| formula | symmetry | system | functional | remark | result |
|---|---|---|---|---|---|
| LaCrS3 | Pnma | - | DFT-r2SCAN | - | single-axis rms displacement u$_{rms}$ (La, 298 K) 0.079 angstrom; single-axis rms displacement u$_{rms}$ (Cr, 298 K) 0.074 angstrom; single-axis rms displacement u$_{rms}$ (S, 298 K) 0.079 angstrom |
| La$_5$Cu$_5$O$_{13}$ (lanthanum copper oxide) | P4/m | - | DFT-r2SCAN | - | second-order elastic constant C$_{16}$ -12.6 GPa |
| MgZnSe2 | P3m1 | interstitial Mg | r²SCAN+rVV10 with HSE06 band edges | further charges may be stable | (2+/+) defect level above the top of the valence band 2.63 eV; (2+/+) defect level below the bottom of the conduction band 0.14 eV; (+/0) defect level above the top of the valence band 2.74 eV; (+/0) defect level below the bottom of the conduction band 0.03 eV |
| Sr$_2$MnPaO$_6$ (strontium manganese protactinium oxide) | I4/mmm | - | r²SCAN+U | - | Mn quadrupolar coupling magnitude 24.1 MHz; position of the highest-frequency peak in the manganese NQR spectrum 7.24 MHz |
| I-42d magnesium germanium phosphide (110) covered by Cmcm LaRh(010) | - | - | r²SCAN+rVV10 | - | minimum atom–atom distance between film and substrate 2.33 angstrom; interface dipole (ID) -1.68 eV |
| MgCr$_3$VS$_8$ (magnesium chromium vanadium sulfide) | R3m | - | DFT-r2SCAN | - | average volume per atom 19 A^3/atom |
| C$_{13}$H$_{21}$BrMgO | P-1 | - | r²SCAN+rVV10 | - | effective mass of holes at an angle of 3° to [1−1−1] 3.9 mₑ; hole mass m$_h$ at 24° off the b-axis 49 mₑ |
| MgCa$_2$PAs | Cmc2$_1$ | +1.6% equibiaxial strain in (010) | DFT-PBEsol | - | static dielectric constant ε$_0$ 17 |